According to r2SCAN meta-GGA, Li4PbO4 (#63) has a rms displacement along one axis at 0 K (Li) of 0.078 Å, a rms displacement along one axis at 0 K (Pb) of 0.032 Å and a rms displacement along one axis at 0 K (O) of 0.058 Å. At the r2SCAN+rVV10 level, BiSF (Pnma) shows a rms displacement along one axis at 0 K (Bi) of 0.037 Å, a rms displacement along one axis at 0 K (S) of 0.051 Å and a rms displacement along one axis at 0 K (F) of 0.068 Å. At the r2SCAN meta-GGA level, C15 TiCo2 shows a rms displacement along one axis at 0 K (Ti) of 0.048 Å and a rms displacement along one axis at 0 K (Co) of 0.040 Å. At the r2SCAN meta-GGA level, erbium aluminum garnet (Er3Al5O12) shows a rms displacement along one axis at 0 K (Er) of 0.029 Å, a rms displacement along one axis at 0 K (Al) of 0.041 Å and a rms displacement along one axis at 0 K (O) of 0.050 Å. At the r2SCAN meta-GGA level, NiAs-type MgSe shows a rms displacement along one axis at 0 K (Mg) of 0.061 Å and a rms displacement along one axis at 0 K (Se) of 0.042 Å. According to r2SCAN meta-GGA, Na3WO4Cl (#129) has a rms displacement along one axis at 0 K (Na) of 0.068 Å, a rms displacement along one axis at 0 K (W) of 0.033 Å, a rms displacement along one axis at 0 K (O) of 0.066 Å and a rms displacement along one axis at 0 K (Cl) of 0.060 Å. At the r2SCAN meta-GGA level, ordered Mg0.75Zn0.25S (#215) shows a rms displacement along one axis at 0 K (Mg) of 0.059 Å, a rms displacement along one axis at 0 K (Zn) of 0.049 Å and a rms displacement along one axis at 0 K (S) of 0.053 Å. According to r2SCAN meta-GGA, K2CdO2 (#60) has a rms displacement along one axis at 0 K (K) of 0.062 Å, a rms displacement along one axis at 0 K (Cd) of 0.042 Å and a rms displacement along one axis at 0 K (O) of 0.067 Å. At the r2SCAN meta-GGA level, Sr2(O2)F2 (#12) shows a rms displacement along one axis at 0 K (Sr) of 0.039 Å, a rms displacement along one axis at 0 K (O) of 0.063 Å and a rms displacement along one axis at 0 K (F) of 0.065 Å. At the r2SCAN+rVV10 level, BaZn2Sb2 (#62) shows a rms displacement along one axis at 0 K (Ba) of 0.044 Å, a rms displacement along one axis at 0 K (Zn) of 0.051 Å and a rms displacement along one axis at 0 K (Sb) of 0.040 Å. According to r2SCAN+rVV10, GdSI (#59) has a rms displacement along one axis at 0 K (Gd) of 0.037 Å, a rms displacement along one axis at 0 K (S) of 0.052 Å and a rms displacement along one axis at 0 K (I) of 0.051 Å. At the r2SCAN+U level, rhodochrosite (MnCO3) shows a rms displacement along one axis at 0 K (Mn) of 0.045 Å, a rms displacement along one axis at 0 K (C) of 0.050 Å and a rms displacement along one axis at 0 K (O) of 0.059 Å. At the r2SCAN meta-GGA level, CaZn2Al2 (#139) shows a rms displacement along one axis at 0 K (Ca) of 0.053 Å, a rms displacement along one axis at 0 K (Zn) of 0.046 Å and a rms displacement along one axis at 0 K (Al) of 0.055 Å. According to r2SCAN meta-GGA, Ta5Sb4 (#87) has a rms displacement along one axis at 0 K (Ta) of 0.029 Å and a rms displacement along one axis at 0 K (Sb) of 0.033 Å. At the r2SCAN meta-GGA level, hexagonal Mn5Si3 (P63/mcm) shows a rms displacement along one axis at 0 K (Mn) of 0.041 Å and a rms displacement along one axis at 0 K (Si) of 0.047 Å. According to r2SCAN meta-GGA, Ca2BeSi2O7 (P-421m) has a rms displacement along one axis at 0 K (Ca) of 0.049 Å, a rms displacement along one axis at 0 K (Be) of 0.059 Å, a rms displacement along one axis at 0 K (Si) of 0.040 Å and a rms displacement along one axis at 0 K (O) of 0.056 Å. According to r2SCAN meta-GGA, NaBH4 (Pnma) has a rms displacement along one axis at 0 K (Na) of 0.080 Å, a rms displacement along one axis at 0 K (B) of 0.082 Å and a rms displacement along one axis at 0 K (H) of 0.163 Å. At the r2SCAN+U level, U2O(PO4)2 (#64) shows a rms displacement along one axis at 0 K (U) of 0.027 Å, a rms displacement along one axis at 0 K (P) of 0.039 Å and a rms displacement along one axis at 0 K (O) of 0.066 Å. According to r2SCAN+rVV10, Rb2PtSe2 (#71) has a rms displacement along one axis at 0 K (Rb) of 0.053 Å, a rms displacement along one axis at 0 K (Pt) of 0.033 Å and a rms displacement along one axis at 0 K (Se) of 0.044 Å. At the r2SCAN meta-GGA level, Rh2Al5 (#194) shows a rms displacement along one axis at 0 K (Rh) of 0.033 Å and a rms displacement along one axis at 0 K (Al) of 0.052 Å. At the r2SCAN meta-GGA level, CoSbS3 (#62) shows a rms displacement along one axis at 0 K (Co) of 0.039 Å, a rms displacement along one axis at 0 K (Sb) of 0.043 Å and a rms displacement along one axis at 0 K (S) of 0.049 Å. According to r2SCAN meta-GGA, ordered CaSe0.5S0.5 (#166) has a rms displacement along one axis at 0 K (Ca) of 0.051 Å, a rms displacement along one axis at 0 K (Se) of 0.042 Å and a rms displacement along one axis at 0 K (S) of 0.053 Å. At the r2SCAN+rVV10 level, CrSiSe3 (#148) shows a rms displacement along one axis at 0 K (Cr) of 0.044 Å, a rms displacement along one axis at 0 K (Si) of 0.048 Å and a rms displacement along one axis at 0 K (Se) of 0.042 Å. At the r2SCAN meta-GGA level, Li4(OH)3Cl (#11) shows a rms displacement along one axis at 0 K (Li) of 0.087 Å, a rms displacement along one axis at 0 K (O) of 0.069 Å, a rms displacement along one axis at 0 K (H) of 0.151 Å and a rms displacement along one axis at 0 K (Cl) of 0.065 Å.